Simulation summary

At the r2SCAN meta-GGA level, SrBi7 (Pm-3m) shows a density of 9.00 g/cm³, an energy above competing phases of 184 meV/atom, a cohesive energy of 2.30 eV/atom and a states at Fermi level of 1.09 per eV per atom.
According to GGA-PBE, Mo2TaB2 (Pmmn, no. 59) (NM calculation) has a density of 11.01 g/cm³, a cohesive energy of 7.17 eV/atom and a states at Fermi level of 0.48 per eV per atom.
At the r2SCAN+rVV10 level, TaNCl (Pmmn) shows a depth of a free layer's highest filled level below the vacuum's of 4.75 eV, a step in the vacuum level across a free layer of 0.00 eV, a calculated excess of a free layer's band gap over the crystal's of 0.00 eV, a net moment of a free layer of 0 μB per nm² and an exfoliation energy of 16.2 meV/Å².
At the an independent-particle absorption spectrum (r2SCAN+rVV10, shifted to HSE06's gap) level, AlLiCs2Cl6 (Fm-3m, no. 225) (gap: HSE06, wavelength: 589, thickness: 500) shows a calculated height of the onset of absorption above the band gap of 0.34 eV, a spread of the onset of absorption between polarisations of 0.00 eV, an absorption coefficient at 589 nm of 0.00 per μm, a limiting solar efficiency of a film 500 nm thick of 0.0 %, a refractive index at 589 nm of 1.77 and a birefringence at 589 nm of 0.000.